Computed values

Crystal, Space group, Functional, Result
NiReF₆, "R-3, no. 148", r²SCAN+U, Ni 3d orbital occupancy per atom 8.1; band center ε_3d − E_VBM of occupied Ni states -3.62 eV; Re 5d orbital occupancy per atom 4.3; band center ε_5d − E_VBM of occupied Re states -3.41 eV; F 2p orbital occupancy per atom 5.6; band center ε_2p − E_VBM of occupied F states -5.39 eV
Sn2AsTe, R-3m, r²SCAN+rVV10, Sn 5s orbital occupancy per atom 1.7; mean energy of the filled tin 5s states measured from the Fermi level -6.44 eV; Sn 5p orbital occupancy per atom 2.1; As 4s orbital occupancy per atom 1.7; mean energy of the filled arsenic 4s states measured from the Fermi level -10.79 eV; As 4p orbital occupancy per atom 3.6
TlHg₆Se₄Br₅, "I4/m, no. 87", r²SCAN+rVV10, Tl 6s orbital occupancy per atom 2.0; band center ε_6s − E_VBM of occupied Tl states -3.55 eV; Tl 6p orbital occupancy per atom 0.8; Hg 5d orbital occupancy per atom 9.9; band center ε_5d − E_VBM of occupied Hg states -6.02 eV; Se 4p orbital occupancy per atom 4.6
Ga2Te2Se, Cc, r²SCAN+rVV10, Ga 4s orbital occupancy per atom 1.1; band center ε_4s − E_VBM of occupied Ga states -7.54 eV; Ga 4p orbital occupancy per atom 1.8; Te 5s orbital occupancy per atom 1.7; band center ε_5s − E_VBM of occupied Te states -11.23 eV; Te 5p orbital occupancy per atom 4.2
IrZn4, I4/m, r²SCAN, Ir 5d orbital occupancy per atom 8.6; mean energy of the filled iridium 5d states measured from the Fermi level -2.58 eV; Zn 3d orbital occupancy per atom 10; mean energy of the filled zinc 3d states measured from the Fermi level -7.58 eV
Ca₃Se₂S, "P-3m1, no. 164", r²SCAN+rVV10, Se 4p orbital occupancy per atom 5.4; band center ε_4p − E_VBM of occupied Se states -1.48 eV; S 3p orbital occupancy per atom 5.4; band center ε_3p − E_VBM of occupied S states -1.85 eV
LiGaSnF6, P312, r²SCAN, Ga 4s orbital occupancy per atom 0.4; band center ε_4s − E_VBM of occupied Ga states -7.34 eV; Ga 4p orbital occupancy per atom 0.6; band center ε_4p − E_VBM of occupied Ga states -5.30 eV; Sn 5s orbital occupancy per atom 1.9; band center ε_5s − E_VBM of occupied Sn states -3.07 eV
BaCu₂Au₃, "P6/mmm, no. 191", r²SCAN, Ba 5p orbital occupancy per atom 6.0; mean energy of the filled barium 5p states measured from the Fermi level -13.89 eV; Cu 3d orbital occupancy per atom 9.8; mean energy of the filled copper 3d states measured from the Fermi level -2.65 eV; Au 5d orbital occupancy per atom 9.8; mean energy of the filled gold 5d states measured from the Fermi level -4.76 eV
HPOF₂, "Pbca, no. 61", r²SCAN+rVV10, H 1s orbital occupancy per atom 1.0; band center ε_1s − E_VBM of occupied H states -3.92 eV; P 3p orbital occupancy per atom 1.4; band center ε_3p − E_VBM of occupied P states -5.03 eV; O 2p orbital occupancy per atom 5.0; band center ε_2p − E_VBM of occupied O states -1.19 eV
ordered Hf₀.₅Ti₀.₅Au₂, "P4/mmm, no. 123", r²SCAN, Hf 5d orbital occupancy per atom 3.2; mean energy of the filled hafnium 5d states measured from the Fermi level -3.58 eV; Ti 3d orbital occupancy per atom 2.9; mean energy of the filled titanium 3d states measured from the Fermi level -2.09 eV; Au 5d orbital occupancy per atom 9.6; mean energy of the filled gold 5d states measured from the Fermi level -5.53 eV
Sc3Zn2Ga4, C2/m, r²SCAN, Sc 3d orbital occupancy per atom 2.0; mean energy of the filled scandium 3d states measured from the Fermi level -1.78 eV; Zn 3d orbital occupancy per atom 9.9; mean energy of the filled zinc 3d states measured from the Fermi level -7.68 eV; Ga 4s orbital occupancy per atom 1.2; mean energy of the filled gallium 4s states measured from the Fermi level -7.08 eV
La₁₂RuIr₆, "R-3, no. 148", r²SCAN, Ir 5d orbital occupancy per atom 8.0; mean energy of the filled iridium 5d states measured from the Fermi level -2.61 eV